Calculated properties

Nb₆V₄O₁₁ [P3̄m1] by r2SCAN+U => volume of the conventional unit cell (21 atoms) 237.9 Å³
In₈Sb₂AsP₃ [Pm] by r2SCAN meta-GGA => volume of the conventional unit cell 342.1 Å³, number of atoms in the cell 14, volume per atom 24.44 Å³